First-principles data

crystal & space group & method & result \\
\hline
3R delafossite YCuO$_{2}$ & - & hybrid DFT (HSE06) & cell volume (hexagonal axes) 183.9 Å³; number of formula units Z 3 \\
Hf5Pt3 & P-4m2 & optPBE-vdW & volume of the conventional unit cell (8 atoms) 151.9 Å³ \\
Sn3Si5C4Ge4 & P3m1 & DFT (r2SCAN) & volume of the conventional unit cell (16 atoms) 283.8 Å³ \\
AlSi$_{4}$C$_{4}$N & Pmn2$_{1}$, orthorhombic & r²SCAN+rVV10 & unit cell volume (40 atoms) 413.2 Å³ \\
CaTiO$_{3}$ & P4mm, tetragonal & DFT (LDA) & cell volume (Z = 1) 56.31 Å³ \\
Cd$_{3}$HgTe$_{4}$ & Pm, monoclinic & DFT (PBEsol) & cell volume V (8 atoms) 272.3 Å³ \\
BInP$_{2}$ & P$\bar{4}$m2, tetragonal & PET-MAD-S 1.6 (machine-learned potential) & conventional cell volume (4 atoms) 71.24 Å³; volume per atom 17.81 Å³ \\
(C2H2N4)(Cl2) & P-1 & r²SCAN+D4 & volume of the unit cell (10 atoms) 143.6 Å³; volume per atom 14.36 Å³ \\
Sr$_{2}$Au$_{3}$Zn$_{6}$ & P$\bar{6}$2m, hexagonal & DFT (r2SCAN) & unit cell volume (11 atoms) 226.2 Å³ \\
V6RuPd & Pm-3 & DFT (r2SCAN) & unit cell volume 107.8 Å³; number of atoms in the cell 8 \\
In$_{3}$Ga$_{3}$AlAs$_{7}$ & R3m, rhombohedral & DFT (r2SCAN) & unit cell volume (hexagonal axes, Z = 3) 1058 Å³ \\
LiSr$_{6}$La$_{2}$V$_{3}$O$_{16}$ & P$\bar{1}$, triclinic & r²SCAN+U & volume of the conventional unit cell (56 atoms) 741.4 Å³ \\
Ag3CuAl3 & I4mm & DFT (r2SCAN) & volume of the conventional unit cell (Z = 2) 216.4 Å³ \\
C15 CaPt$_{2}$ & - & AM05 & unit cell volume 439.3 Å³; number of formula units Z 8 \\
MoOs$_{3}$ & Pmmn, orthorhombic & HSE12s & unit cell volume (8 atoms) 112.3 Å³; volume per atom 14.04 Å³ \\
ScZrBi & P4/nmm & HSEsol & volume of the conventional unit cell (Z = 2) 141.5 Å³ \\
SbB2CO6 & P-1 & r²SCAN+rVV10 & unit cell volume 526.8 Å³; number of atoms in the cell 40; volume per atom 13.17 Å³ \\
Mg3Cu2ZnSi2 & P3m1 & HISS+SOC & unit cell volume (8 atoms) 132.5 Å³; volume per atom 16.56 Å³ \\
Rb2MgCdF6 & Fm-3m & SevenNet-l3i5 (machine-learned potential) & unit-cell volume 636.4 Å³; number of atoms in the cell 40 \\
Cr$_{2}$InTaO$_{6}$ & R3, rhombohedral & PET-OMat-S (machine-learned potential) & volume of the conventional unit cell (hexagonal axes) 367.0 Å³; number of atoms in the cell 30; volume per atom 12.23 Å³ \\
CeCoB$_{4}$ & I4/mmm, tetragonal & DFT (r2SCAN) & unit cell volume 490.6 Å³; number of formula units Z 8 \\
Y$_{3}$CuSi$_{3}$ & C2/m, monoclinic & DFT (r2SCAN) & unit-cell volume 561.4 Å³; number of formula units Z 4; volume per atom 20.05 Å³ \\
Mn & Fm$\bar{3}$m, cubic & MACE-MPA-0 (machine-learned potential) & cell volume V (4 atoms) 45.13 Å³ \\
Cd$_{4}$SeS$_{3}$ & P$\bar{4}$3m, cubic & DFT (PBEsol) & unit cell volume 205.1 Å³; number of formula units Z 1; volume per atom 25.63 Å³ \\